r2SCAN+rVV10 run on Cs2O (dicesium oxide) (space group Fd-3m, No. 227) finished: unit-cell volume = 1538 Å³, number of formula units Z = 16, volume per atom = 32.04 Å³
GGA-PBE run on Sr2CuBS4 (space group Fddd) finished: conventional cell volume = 1356 Å³, number of atoms in the cell = 64
GGA-PBEsol run on Cs2AgBiBr6 (caesium silver bismuth bromide) (space group Fm-3m, No. 225) finished: volume of the conventional unit cell = 1404 Å³, number of formula units Z = 4
PET-OMAD-S (machine-learned potential) run on 4H-zinc monoselenide (space group P63mc, No. 186) finished: cell volume (Z = 4) = 179.0 Å³, volume per atom = 22.37 Å³